First-principles data

Within DFT-r2SCAN, hexagonal LaTeF (space group P6̄m2, #187) (remark: signs depend on the cell's orientation) is found to have a Pockels tensor component r22 of -7.79 pm/V.

MgZn2O3 (space group Cc) was studied in DFT-r2SCAN (remark: signs depend on the cell's orientation), where its Pockels tensor component r23 equals 1.16 pm/V, its Pockels tensor component r42 equals 1.09 pm/V, its Pockels tensor component r31 equals 0.05 pm/V and its Pockels tensor component r53 equals -0.02 pm/V.

Within r²SCAN and r²SCAN+rVV10, monoclinic Mg₂CdTe₃ (space group Cc, #9) (remark: signs depend on the cell's orientation) is found to have a Pockels tensor component r33 of 3.65 pm/V, a Pockels tensor component r21 of 2.46 pm/V, a Pockels tensor component r62 of 2.40 pm/V, a Pockels tensor component r11 of -2.32 pm/V, a Pockels tensor component r23 of -1.72 pm/V and a Pockels tensor component r42 of -1.69 pm/V.

wurtz-kesterite Ag₂CdSnS₄ was studied in r²SCAN and r²SCAN+rVV10 (remark: signs depend on the cell's orientation), where its Pockels tensor component r51 equals -0.97 pm/V, its Pockels tensor component r13 equals -0.90 pm/V, its Pockels tensor component r42 equals 0.82 pm/V and its Pockels tensor component r33 equals -0.11 pm/V.

Cu3SbS3 (space group P212121) was studied in DFT-r2SCAN (remark: signs depend on the cell's orientation), where its Pockels tensor component r41 equals 1.09 pm/V, its Pockels tensor component r63 equals 0.97 pm/V and its Pockels tensor component r52 equals 0.60 pm/V.

Within DFT-r2SCAN, tetragonal ordered ZnGe₀.₅Si₀.₅As₂ (space group I4̄, #82) (remark: signs depend on the cell's orientation) is found to have a Pockels tensor component r63 of -3.38 pm/V, a Pockels tensor component r41 of -3.23 pm/V, a Pockels tensor component r51 of 0.21 pm/V and a Pockels tensor component r13 of 0.17 pm/V.

BiGaTeO6 (space group P312) was studied in DFT-r2SCAN (remark: signs depend on the cell's orientation), where its Pockels tensor component r22 equals 1.67 pm/V and its Pockels tensor component r41 equals -0.76 pm/V.

Within DFT-r2SCAN, tetragonal ScSnNbO₆ (space group P4₂nm, #102) (remark: signs depend on the cell's orientation) is found to have a Pockels tensor component r33 of 4.07 pm/V, a Pockels tensor component r13 of 0.79 pm/V and a Pockels tensor component r51 of 0.61 pm/V.

Within DFT-r2SCAN, PtSi3As2 (space group P1) (remark: signs depend on the cell's orientation) is found to have a Pockels tensor component r63 of -0.78 pm/V, a Pockels tensor component r22 of 0.53 pm/V, a Pockels tensor component r32 of 0.47 pm/V, a Pockels tensor component r11 of -0.45 pm/V, a Pockels tensor component r43 of 0.32 pm/V and a Pockels tensor component r23 of -0.30 pm/V.

Within DFT-r2SCAN, anatase-type TaON (remark: signs depend on the cell's orientation) is found to have a Pockels tensor component r13 of -7.81 pm/V, a Pockels tensor component r51 of -6.85 pm/V and a Pockels tensor component r33 of -2.41 pm/V.

rhombohedral KZn₄Sb₃O₁₂ (space group R3, #146) was studied in DFT-r2SCAN (remark: signs depend on the cell's orientation), where its Pockels tensor component r33 equals -0.27 pm/V, its Pockels tensor component r11 equals -0.20 pm/V, its Pockels tensor component r13 equals 0.12 pm/V, its Pockels tensor component r41 equals -0.12 pm/V, its Pockels tensor component r22 equals 0.10 pm/V and its Pockels tensor component r51 equals 0.05 pm/V.

tetragonal ordered Hf₀.₂₅Zr₀.₇₅O₂ (space group I4̄2m, #121) was studied in DFT-r2SCAN (remark: signs depend on the cell's orientation), where its Pockels tensor component r41 equals 0.47 pm/V and its Pockels tensor component r63 equals 0.31 pm/V.

triclinic C₅H₈LiNO₄ (space group P1, #1) was studied in r²SCAN and r²SCAN+rVV10 (remark: signs depend on the cell's orientation), where its Pockels tensor component r22 equals 2.07 pm/V, its Pockels tensor component r32 equals -1.16 pm/V, its Pockels tensor component r31 equals -1.14 pm/V, its Pockels tensor component r63 equals 0.98 pm/V, its Pockels tensor component r11 equals 0.81 pm/V and its Pockels tensor component r21 equals 0.67 pm/V.

La3(TeO6)(BO3) (space group P63) was studied in DFT-r2SCAN (remark: signs depend on the cell's orientation), where its Pockels tensor component r13 equals -0.64 pm/V, its Pockels tensor component r51 equals -0.56 pm/V, its Pockels tensor component r41 equals 0.23 pm/V and its Pockels tensor component r33 equals -0.22 pm/V.

monoclinic InP₃O₉ (space group Cc, #9) was studied in DFT-r2SCAN (remark: signs depend on the cell's orientation), where its Pockels tensor component r23 equals 0.92 pm/V, its Pockels tensor component r42 equals 0.50 pm/V, its Pockels tensor component r21 equals 0.37 pm/V, its Pockels tensor component r33 equals -0.32 pm/V, its Pockels tensor component r11 equals 0.26 pm/V and its Pockels tensor component r51 equals -0.22 pm/V.

orthorhombic C₄H₈ClLiO₂ (space group P2₁2₁2₁, #19) was studied in r²SCAN and r²SCAN+rVV10 (remark: signs depend on the cell's orientation), where its Pockels tensor component r63 equals 0.31 pm/V, its Pockels tensor component r52 equals -0.09 pm/V and its Pockels tensor component r41 equals -0.01 pm/V.